We ran r²SCAN+U on K2UBr4Cl2 (space group C2/m) and found that its hole mass (along b) is 5.8 m_e, its hole mass (at 18° from c) is 8.5 m_e and its hole mass (at 18° from the normal to the bc plane) is 34 m_e.
When PbIn2UBr8 (space group P-1) is calculated with r²SCAN+U, the hole mass (at 18° from [111]) is 1.9 m_e, the hole mass (at 24° from [01−1]) is 2.2 m_e and the hole mass (at 14° from [10−1]) is 7.3 m_e.